When VSn2SSe5 in P3m1 is calculated with PBEsol+DMFT, the γel is 83.961 mJ/(mol K²).
We ran PBEsol+DMFT on In3Al5Cu4Fe2 in C2 and found that its γel is 57.01 mJ/(mol K²).
When a (1 1 1)-oriented Ni8N surface in Fm-3m (t_film = 12.3 Å) is calculated with PBEsol+DMFT, the γel is 96.39 mJ/(mol K²).
We ran PBEsol+DMFT on NbHf3N4 in Pmmm and found that its γel is 6.440 mJ/(mol K²).
We ran PBEsol+DMFT on NiCu2 in C2/m (at 16 GPa) and found that its γel is 5.592 mJ/(mol K²).
We ran PBEsol+DMFT on PtNi3 in P6_3/mmc (constrained to the Ni3Fe lattice) and found that its γel is 30.988 mJ/(mol K²).
We ran PBEsol+DMFT on a (0 1 0)-oriented Al3PtRhRu surface in Amm2 (t_film = 4.2 Å) and found that its γel is 8.880 mJ/(mol K²).
We ran PBEsol+DMFT on Al2Co2Y in I4/mmm and found that its γel is 14.505 mJ/(mol K²).